Calculations on Pt2Pd2WMo (No. 25) with DFT-PBEsol yield a unit cell volume of 176.8 Å³ and a number of formula units Z of 2.
Calculations on In4ZrMg2 (No. 139) with DFT (r2SCAN) yield a unit cell volume of 337.0 Å³ and a number of formula units Z of 2.
Calculations on CoCu2Ba2O2Se2 (No. 139) with DFT-PBEsol yield a unit cell volume of 315.4 Å³, a number of formula units Z of 2 and a volume per atom of 17.52 Å³.
With BEEF-vdW, we obtain for LaClBrI (No. 160) a unit cell volume (hexagonal axes) of 454.3 Å³, a number of atoms in the cell of 12 and a volume per atom of 37.86 Å³.
Calculations on zinc-blende GaSb (F-43m) with DFT (LDA) yield a unit cell volume (Z = 4) of 222.1 Å³.
With DFT (LDA), we obtain for GaInS2 (No. 187) a unit cell volume of 182.7 Å³ and a number of formula units Z of 2.
Calculations on RuRhO4 (No. 109) with DFT (r2SCAN) yield a unit cell volume of 249.8 Å³ and a number of atoms in the cell of 24.
Calculations on Li2SrAl2O2N2 (P42/m) with DFT (r2SCAN) yield a unit cell volume of 200.3 Å³ and a number of atoms in the cell of 18.
Calculations on SnInAg6 (No. 25) with CHGNet 0.3.0 (machine-learned potential) yield a unit cell volume of 161.2 Å³, a number of formula units Z of 1 and a volume per atom of 20.15 Å³.
With MACE-MPA-0+D3(BJ) (machine-learned potential), we obtain for GeSi3O8 (No. 5) a unit cell volume of 342.0 Å³ and a number of formula units Z of 2.
With DFT (r2SCAN), we obtain for LaAu2ZnGe2 (P-3m1) a unit cell volume (Z = 1) of 119.9 Å³.
Calculations on TiVCr4 (F-43m) with MACE-MPA-0 (machine-learned potential) yield a unit cell volume of 313.9 Å³, a number of formula units Z of 4 and a volume per atom of 13.08 Å³.
With PET-OMat-S (machine-learned potential), we obtain for NiPdCoCr3 (No. 99) a unit cell volume (6 atoms) of 75.47 Å³ and a volume per atom of 12.58 Å³.
Calculations on NiAg2Al5 (Pmm2) with DFT-PBE yield a unit cell volume (Z = 1) of 126.2 Å³.
Calculations on Ag2YbSi2 (No. 69) with hybrid DFT (HSE06) yield a unit cell volume (Z = 4) of 381.2 Å³ and a volume per atom of 19.06 Å³.
With revPBE+D3(BJ), we obtain for delafossite AlAuO2 (No. 166) a unit cell volume (hexagonal axes, Z = 3) of 130.4 Å³.
With MACE-MPA-0 (machine-learned potential), we obtain for AlSi2O6 (No. 21) a unit cell volume (Z = 2) of 274.7 Å³.
Calculations on Ca7NiGa16Se16S16 (P2) with r²SCANh yield a unit cell volume (Z = 1) of 1329 Å³.
With DFT (r2SCAN), we obtain for MnNaSb2 (No. 129) a unit cell volume (Z = 2) of 214.7 Å³.
With DFT (r2SCAN), we obtain for W2C (R-3m) a unit cell volume (hexagonal axes) of 111.2 Å³ and a number of formula units Z of 3.
With vdW-DF3-opt1, we obtain for InCaI3 (No. 11) a unit cell volume (Z = 2) of 397.2 Å³.
With DFT (r2SCAN), we obtain for CrVO4-type VInO4 a unit cell volume (Z = 4) of 325.4 Å³.
Calculations on In7EuK2 (No. 63) with PBE+U yield a unit cell volume (Z = 4) of 1247 Å³ and a volume per atom of 31.17 Å³.
With DFT (r2SCAN), we obtain for CoIrZrMg (No. 216) a unit cell volume (Z = 4) of 247.5 Å³ and a volume per atom of 15.47 Å³.
Calculations on rhombohedral KO3I (No. 160) with DFT-PBE yield a unit cell volume (hexagonal axes) of 282.5 Å³, a number of atoms in the cell of 15 and a volume per atom of 18.83 Å³.
Calculations on rock-salt RbI (Fm-3m) with revPBE+D3 yield a unit cell volume (8 atoms) of 402.3 Å³.
Calculations on MoNa2O4 (No. 227) with hybrid DFT (HSE06) yield a unit cell volume of 761.6 Å³ and a number of formula units Z of 8.
Calculations on Al4In4NAs7 (No. 160) with DFT-PBEsol yield a unit cell volume (hexagonal axes, 48 atoms) of 1137 Å³.
Calculations on Ti2LaNaO6 (No. 123) with MACE-MPA-0 (machine-learned potential) yield a unit cell volume of 119.6 Å³ and a number of formula units Z of 1.
Calculations on ZnMo2C (No. 166) with rev-vdW-DF2 yield a unit cell volume (hexagonal axes) of 161.7 Å³ and a number of atoms in the cell of 12.
Calculations on Cu2Ni4Se5 (P63/mmc) with r²SCAN+rVV10 yield a unit cell volume of 350.0 Å³ and a number of formula units Z of 2.
With hybrid DFT (HSE06), we obtain for PbAu2F8 (I4/m) a unit cell volume of 403.3 Å³, a number of formula units Z of 2 and a volume per atom of 18.33 Å³.